DFT results

cubic HfLiPd₂ in Fm3̄m, No. 225
functional: r2SCAN-L
unit-cell volume (Z = 4): 258.4 Å³

tetragonal AuBa₆Zn in I4/mmm, No. 139
functional: DFT-PBEsol
unit-cell volume: 700.4 Å³
number of formula units Z: 2

hexagonal Cu₂Li in P6/mmm, No. 191
functional: DFT (LDA)
unit-cell volume (3 atoms): 35.27 Å³

Au3GeSb in P-1
functional: DFT-PBEsol
unit-cell volume: 210.1 Å³
number of atoms in the cell: 10

monoclinic BeH₄Na₂ in P2₁/m, No. 11
functional: r2SCAN+rVV10
unit-cell volume: 159.2 Å³
number of formula units Z: 2

rhombohedral Al₂Sc₂Si₃ in R3̄m, No. 166
functional: DFT (r2SCAN)
unit-cell volume (hexagonal axes): 401.5 Å³
number of formula units Z: 3
volume per atom: 19.12 Å³

wurtzite zinc sulfide in P6₃mc, No. 186
functional: PET-OMat-S (machine-learned potential)
unit-cell volume (4 atoms): 80.90 Å³

monoclinic S₄SiTe in P2/m, No. 10
functional: PET-MAD-S 1.6+D3(BJ) (machine-learned potential)
unit-cell volume: 127.8 Å³
number of atoms in the cell: 6

tetragonal O₅Pr₄ in I4/m, No. 87
functional: DFT (r2SCAN)
unit-cell volume: 318.1 Å³
number of atoms in the cell: 18

Rh10SnPb in C2/m
functional: mBEEF
unit-cell volume: 350.5 Å³
number of atoms in the cell: 24
volume per atom: 14.60 Å³

triclinic F₂FeO₃Ru in P1̄, No. 2
functional: DFT (r2SCAN)
unit-cell volume (14 atoms): 153.4 Å³

tetragonal BBaNPd in P4/nmm, No. 129
functional: DFT-PBEsol
unit-cell volume (Z = 2): 127.5 Å³

orthorhombic CrO₈Sn₂Ti in Immm, No. 71
functional: PET-OMat-S (machine-learned potential)
unit-cell volume: 274.8 Å³
number of atoms in the cell: 24

alpha-cristobalite silica in P4₁2₁2, No. 92
functional: PET-MAD-S 1.6 (machine-learned potential)
unit-cell volume (12 atoms): 172.4 Å³

rhombohedral As₂CaSn₂ in R3̄m, No. 166
functional: rev-vdW-DF2
unit-cell volume (hexagonal axes, 15 atoms): 397.0 Å³

orthorhombic B₄NbY in Pbam, No. 55
functional: DFT (r2SCAN)
unit-cell volume (Z = 4): 264.2 Å³
volume per atom: 11.01 Å³

orthorhombic HfN₅Sc₄ in Immm, No. 71
functional: DFT (r2SCAN)
unit-cell volume (20 atoms): 227.8 Å³

rhombohedral Ge₆SnTe₈ in R3̄, No. 148
functional: r2SCAN+rVV10
unit-cell volume (hexagonal axes): 1390 Å³
number of atoms in the cell: 45

hexagonal Au₂Th in P6/mmm, No. 191
functional: PET-OMat-S (machine-learned potential)
unit-cell volume: 68.45 Å³
number of formula units Z: 1
volume per atom: 22.82 Å³

Pd2Si in P-62m
functional: DFT (r2SCAN)
unit-cell volume (Z = 3): 127.0 Å³
volume per atom: 14.11 Å³

trigonal N₃NbTa₂ in P3, No. 143
functional: DFT (r2SCAN)
unit-cell volume (Z = 2): 137.1 Å³

tetragonal AgSr₈ in I4/mmm, No. 139
functional: r2SCAN+D4
unit-cell volume (18 atoms): 878.8 Å³

trigonal AlAs₆Ga₅ in P3m1, No. 156
functional: GFN1-xTB (tight binding)
unit-cell volume (Z = 1): 283.5 Å³
volume per atom: 23.63 Å³

tetragonal PbTiO3 in P4mm
functional: DFT-PBE
remark: doubtful: it relaxed to a cell whose proportions differ from the given one's by over 8%
unit-cell volume (5 atoms): 70.27 Å³

rhombohedral Li₁₆N₈Nb₂O in R3̄, No. 148
functional: PET-OMat-S (machine-learned potential)
unit-cell volume (hexagonal axes): 788.9 Å³
number of atoms in the cell: 81

monoclinic vanadium sesquioxide
functional: r2SCAN+U
unit-cell volume (20 atoms): 202.8 Å³

wurtzite aluminum phosphide
functional: DFT-PBE
unit-cell volume: 83.44 Å³
number of atoms in the cell: 4
volume per atom: 20.86 Å³

orthorhombic Ga₂MoTi₃ in Cmmm, No. 65
functional: DFT (r2SCAN)
unit-cell volume (Z = 2): 187.1 Å³

hexagonal AlCuNiZr in P6₃mc, No. 186
functional: DFT (r2SCAN)
unit-cell volume (Z = 2): 119.0 Å³
volume per atom: 14.87 Å³

B2 CuPd
functional: PET-OMAD-S (machine-learned potential)
unit-cell volume: 25.97 Å³
number of atoms in the cell: 2
volume per atom: 12.99 Å³

monoclinic Ba₂Cl₆Mg in P2₁/c, No. 14
functional: r2SCAN+rVV10
unit-cell volume (Z = 2): 493.6 Å³

hexagonal AgAl in P6̄m2, No. 187
functional: PW91
unit-cell volume: 34.33 Å³
number of formula units Z: 1
volume per atom: 17.17 Å³